Calculated properties

[r2SCAN] Ca2Ni3AgAs4 [P-4m2]: bulk modulus = 100 GPa
[r2SCAN] Au4In3Sn2Sb [P3m1]: bulk modulus = 78 GPa
[r2SCAN] PdPt3 [Pm-3m]: bulk modulus = 240 GPa
[r2SCAN] Pb3(BO3)2 [C2/m]: bulk modulus = 37 GPa